{"formula": "LiAuSe", "sg": "P63/mmc", "xc": "r2SCAN+SOC", "unit cell volume (6 atoms) [Å³]": 121.2, "volume per atom [Å³]": 20.20}
{"formula": "wurtzite Si0.5Ge0.5", "xc": "GFN1-xTB (tight binding)", "volume of the unit cell (4 atoms) [Å³]": 92.63, "volume per atom [Å³]": 23.16}